Computed values

triclinic sodium gadolinium fluoride (Na2Gd3F11) (P1) by DFT-PBE → total magnetic moment per atom 0.44 Bohr magnetons per atom
3R-WS2 (R3m), sheet, 2 layers by rev-vdW-DF2 → cleavage energy Ecl 0.42 J/m²
orthorhombic zirconyl sulfate (Cmcm), element: O by r2SCAN, with a core hole → mean O 1s core-level binding energy from core-hole calculations 530.01 eV, range of O 1s core-level binding energies across sites 2.57 eV
rhombohedral cobalt manganese sulfide (CoMnS2) (R-3m) by DFT-r2SCAN → maximum on-site magnetic moment 4.22 μB, net magnetization 0.00 T
Nb(BO3)(TeO3) (P21) by an optimally tuned hybrid (PBE-based, with a spin-orbit correction) → calculated difference between the minimum direct gap and the fundamental gap with the optimally tuned hybrid functional 0.03 eV
NbSe2 (R-3m), sheet, 4 layers by DFT (LDA) → cleavage energy Ecl 0.26 J/m²
KBaScGe2O7 (Cc) by an optimally tuned hybrid (PBE-based, with a spin-orbit correction) → calculated difference between the minimum direct gap and the fundamental gap with the optimally tuned hybrid functional 0.00 eV
cubic Rb4Cl3F (Pm-3m) by PET-OMAD-S (machine-learned potential) → V/N 32.6 Å³/atom
orthorhombic Na2InO2F (Pmmn) by DFT-r2SCAN → crystallographic density Dx 4.79 g/cm³, energy above the lowest-energy combination of other phases 27 meV/atom, cohesive energy 4.06 eV/atom
cubic palladium diantimonide (Fm-3m), wavelength: 633, thickness: 10 by PBEsol, for the best-conducting or the mean polarisation → lowest plasmon energy for the electric field along the most conductive direction or averaged over directions 16.50 eV
wurtzite CdSe (P63mc), at 1.5 GPa by PBE0 → calculated minimum direct band gap 2.127 eV [measured: CdSe (P63mc) at ambient pressure: band gap = 1.7 eV (300 K)]
β-LiPb by DFT-PBE → near-Fermi-level density of states (DOS, window half-width ≈ 0.2 eV) 0.353 states/eV per atom, average vF 13.74 10⁵ m/s, polycrystalline shear modulus in the Voigt-Reuss-Hill approximation 12.62 GPa, isotropic Young's modulus in the Voigt–Reuss–Hill (VRH) scheme 33.47 GPa, C11 45.72 GPa, C12 25.23 GPa
tetragonal Sc-Ir-Ga compound Sc2IrGa8 (P4/mmm), without spin polarization by DFT-r2SCAN → shear modulus 40 GPa, Young's modulus (Y) 107 GPa
zinc blende copper(I) iodide by DFT-r2SCAN → optical dielectric constant calculated with r2SCAN 5.70 [measured: electronic permittivity = 5.5 (zincblende)]
monoclinic thallium gadolinium oxide (TlGd3O6) (C2/m) by DFT-r2SCAN → calculated band gap 2.41 eV
cubic Mo-Tc-Al compound MoTc2Al (Fm-3m) by isotropic Eliashberg theory in PBEsol → isotropic Eliashberg Tc 1.4 K